DFT results

brucite (Mg(OH)₂) | r²SCAN | volume of the unit cell 40.05 Å³ | number of formula units Z 1 | volume per atom 8.010 Å³
WMoSTe₂Se (space group Pm, monoclinic) | rev-vdW-DF2 | unit cell volume 137.6 Å³ | number of formula units Z 1 | volume per atom 22.93 Å³
Lu4B2O9 (space group P1) | HSE | conventional cell volume 181.5 Å³ | number of atoms in the cell 15
Mg₂LaRh intermetallic (space group Cmcm, orthorhombic) | GGA-PBEsol | unit cell volume 357.9 Å³ | number of atoms in the cell 16
TiNi₃Al₂ intermetallic (space group P3̄m1, trigonal) | r²SCAN | unit cell volume 73.44 Å³ | number of atoms in the cell 6
Ag4TeSe5 (space group I4/m) | PET-OMat-S (machine-learned potential) | volume of the unit cell 448.3 Å³ | number of formula units Z 2 | volume per atom 22.41 Å³
TiCo6Ge6 (space group P6/mmm) | GGA-PBEsol | unit cell volume 162.1 Å³ | number of formula units Z 1
calcium tantalum oxide CaTa₂O₆ (space group P4₂/mnm, tetragonal) | GGA-PBE | cell volume (Z = 2) 232.5 Å³
ScInSe2O6F2 (space group Pm) | GGA-PBEsol | volume of the unit cell 175.4 Å³ | number of formula units Z 1
vanadium tantalum molybdenum silicide V₂TaMoSi₄ (space group Pmm2, orthorhombic) | SevenNet-l3i5 (machine-learned potential) (remark: doubtful: it relaxed to a cell whose proportions differ from the given one's by over 8%) | unit cell volume 114.8 Å³ | number of formula units Z 1 | volume per atom 14.35 Å³
cobalt nickel silicide Co₂Ni₃Si₁₀ (space group Immm, orthorhombic) | GGA-PBE | cell volume (Z = 2) 391.1 Å³
L12 Pd₃Fe (space group Pm3̄m, cubic) | GGA-PBEsol | volume of the unit cell (4 atoms) 56.25 Å³
cadmoselite (CdSe) | LDA | volume of the unit cell (Z = 2) 107.7 Å³
NaVP₂Se₆ (space group C2, monoclinic) | r²SCAN+rVV10 | cell volume (20 atoms) 488.0 Å³ | volume per atom 24.40 Å³
ZrWMn intermetallic (space group Imma, orthorhombic) | r²SCAN | conventional cell volume 202.8 Å³ | number of atoms in the cell 12
platinum gallium aluminum germanide Pt₄Ga₂AlGe (space group Pmn2₁, orthorhombic) | OFR2 | unit cell volume (16 atoms) 256.3 Å³
YAgSTe (space group Pmm2) | GGA-PBEsol | unit cell volume 97.67 Å³ | number of atoms in the cell 4
InGaAsSb (space group R3m, rhombohedral) | LDA | unit cell volume (hexagonal axes, 12 atoms) 331.5 Å³
B₂N₂Se (space group P2₁, monoclinic) | r²SCAN | unit cell volume (Z = 6) 419.7 Å³
manganese platinum silver germanide MnPtAgGe (space group F4̄3m, cubic) | GGA-PBEsol | unit cell volume 244.4 Å³ | number of atoms in the cell 16 | volume per atom 15.28 Å³
In₂Ga intermetallic (space group Cmmm, orthorhombic) | GGA-PBEsol | volume of the unit cell (Z = 4) 276.4 Å³ | volume per atom 23.04 Å³
MgRuPdIn intermetallic (space group F4̄3m, cubic) | PET-OMat-S (machine-learned potential) | unit cell volume 263.1 Å³ | number of formula units Z 4
Ca3MgMo4O16 (space group C2) | r²SCAN | volume of the conventional unit cell (Z = 2) 591.8 Å³
KBr2 (space group C2/m) | AM05 | volume of the conventional unit cell 510.5 Å³ | number of formula units Z 4
Ga2AlAsNP (space group C2221) | PET-OMAD-S (machine-learned potential) | unit cell volume 409.6 Å³ | number of atoms in the cell 24
europium iridium silicide EuIr₂Si₂ (space group I4/mmm, tetragonal) | RPBE | unit-cell volume (10 atoms) 176.0 Å³ | volume per atom 17.60 Å³
calcium tin sulfide CaSnS₂ (space group P4/mmm, tetragonal) | vdW-DF3-opt2 | conventional cell volume (4 atoms) 94.68 Å³ | volume per atom 23.67 Å³
NaV₂Se₃S (space group Pm, monoclinic) | r²SCAN | cell volume (Z = 1) 155.9 Å³
cadmium magnesium tin oxide Cd₃MgSn₂O₈ (space group Pm, monoclinic) | GGA-PBEsol | cell volume V 171.7 Å³ | number of formula units Z 1 | volume per atom 12.26 Å³
A15 Ta₃Pt | r²SCAN | volume of the unit cell 138.1 Å³ | number of atoms in the cell 8 | volume per atom 17.26 Å³
Ba₉Cr₈Si₄O₃₀ (space group R32, rhombohedral) | r²SCAN+U | conventional cell volume (hexagonal axes, 153 atoms) 2381 Å³ | volume per atom 15.56 Å³
SnCO₄ (space group Cc, monoclinic) | GGA-PBE | unit cell volume 323.1 Å³ | number of formula units Z 4